Al3PdLa3Si2 (space group P-62m) | DFT-PBEsol | ΔE_f: -0.72 eV per atom
Zn11Zr3 (space group Immm) | DFT-r2SCAN | ΔE_f: -0.28 eV per atom
TiNpLiS4 (space group Imma) | DFT-r2SCAN | ΔE_f: -1.73 eV per atom
HfGaN2 (space group Pm) | DFT-r2SCAN | ΔE_f: -1.26 eV per atom